First-principles data

## Ba2P7Br (P21/m), conduction electrons
HSE06 + SOC results
highest power factor over relaxation time (with a coefficient of at least 100 microvolt per K, 300 K): 8.2 ×10¹⁰ W/(m K² s)

## pyrochlore lanthanum dititanate (Fd-3m), conduction electrons
r²SCAN + SOC results
highest power factor over relaxation time (300 K): 13 ×10¹⁰ W/(m K² s)
highest power factor over relaxation time (600 K): 31 ×10¹⁰ W/(m K² s)
highest power factor over relaxation time (900 K): 37 ×10¹⁰ W/(m K² s)